DFT-r2SCAN gives the (101) surface of Bi2Cu2O2TeS (P4mm) (ending in Te over O and, on the other side, ending in S over Cu) an average surface energy of 0.55 J m-2 and an average of the principal surface stresses (mean of both faces, tension positive) of -0.1 N/m.
DFT-r2SCAN predicts that the (0001) facet of hexagonal Er-Ir-Sn compound ErIrSn (No. 189) (Er3Ir termination above Ir2Sn3 and, on the other side, Ir2Sn3 termination above Er3Ir) has an average surface energy of 1.60 J m-2 and an average of the principal surface stresses (mean of both faces, tension positive) of 0.7 N/m.